compound	space group	case	functional	result
V2In	I4/mmm	-3% biaxial strain in the (001) plane, other dimensions held	GGA-PBEsol	lowest zone-centre optic mode frequency (negative when imaginary) 178.9 1/cm
Pt2Si	I4/mmm, no. 139	shear strain of +5.4% between the [110] and [001] directions	DFT-LDA	lowest zone-centre optic mode frequency (negative when imaginary) 137.8 1/cm
Nb2Pt	P4/nmm	-	HSE06 hybrid DFT	lowest zone-centre optic mode frequency (negative when imaginary) 72.53 1/cm
Ca4YScS6	C2/m, no. 12	-	MACE-MPA-0 (machine-learned potential)	lowest zone-centre optic mode frequency (negative when imaginary) 91.50 1/cm
NiAs-type IrSn	-	at 3 gigapascals	PET-OMat-S (machine-learned potential)	lowest zone-centre optic mode frequency (negative when imaginary) 102.6 1/cm
LiNbO3-type ZnGeO3	-	ε_[11-20] = +1%, uniaxial	GGA-PBEsol	lowest zone-centre optic mode frequency (negative when imaginary) 122.2 1/cm; average ε∞ 4.880; polarization-averaged long-wavelength refractive index 2.209
MgGeO3	P21/m	+3.6% biaxial strain in the (001) plane, other dimensions held	SevenNet-0+D3(BJ) (machine-learned potential)	lowest zone-centre optic mode frequency (negative when imaginary) 80.12 1/cm
ordered Ta2.5Nb0.5C2	P4/m, no. 83	at 1.5 gigapascals	GGA-PBEsol	lowest zone-centre optic mode frequency (negative when imaginary) 91.11 1/cm
NaCdPO4	I-4, no. 82	(100) in-plane biaxial strain of +3%, no out-of-plane cell relaxation	GGA-PBEsol	lowest zone-centre optic mode frequency (negative when imaginary) 109.5 1/cm; average ε∞ 2.566; polarization-averaged long-wavelength refractive index 1.602
Al3B2Sb5	Imm2, no. 44	-	GGA-PBEsol	lowest zone-centre optic mode frequency (negative when imaginary) 42.52 1/cm; mean κ_lat (T = 300 K) 19.75 W m-1 K-1; mean κ_lat of the monoisotopic crystal at T = 300 K 20.33 W m-1 K-1
Pd5Ge	Cmme	-	MACE-MPA-0 (machine-learned potential)	lowest zone-centre optic mode frequency (negative when imaginary) -63.05 1/cm
LaPdMnGe2	I-4m2, no. 119	ε_biax = -1% in the (110) plane	HSE06 hybrid DFT	lowest zone-centre optic mode frequency (negative when imaginary) 80.31 1/cm